Computed values

| Crystal | Symmetry | Functional | Result |
|---|---|---|---|
| α-triphosphorus pentanitride | C2/c | r2SCAN | C46 -33.7 GPa |
| Mg₆PtAg₅ | Cmmm | r2SCAN | C11 141 GPa; C12 27.6 GPa; C13 67.6 GPa; C22 134 GPa; C23 67.3 GPa; C33 96.8 GPa |
| BaSrCuGeSi₂ | Fmmm | r2SCAN | C11 144 GPa; C12 26.1 GPa; C13 29.7 GPa; C22 106 GPa; C23 20.7 GPa; C33 146 GPa |
| chromium tetraphosphide (CrP₄) | Cc | r2SCAN | C44 55.5 GPa; C55 78.3 GPa; C66 138 GPa; C15 -20.5 GPa; C25 3.0 GPa; C35 -34.4 GPa |